Al5Ni2CoRu2 (P4mm), neutral nickel-site vacancy (14-fold site), pure-element reservoirs, 40-atom supercell | HSE06 (remark: doubtful: it includes the strain energy of another functional's geometry) | E_f: 1.79 eV
Cu2SrBS4 (I-42m) | r2SCAN | average Bader volume of Sr: 17.1 Å^3 | average Bader volume of Cu: 13.8 Å^3 | average Bader volume of B: 3.6 Å^3 | average Bader volume of S: 22.9 Å^3
Ca2LaMg2 (Cmcm) | r2SCAN | average volume per atom: 33.7 A^3/atom
DyFeGe2 (P21/m) | r2SCAN | average Bader volume of Dy: 17.2 Å^3 | average Bader volume of Fe: 13.6 Å^3 | average Bader volume of Ge: 20.8 Å^3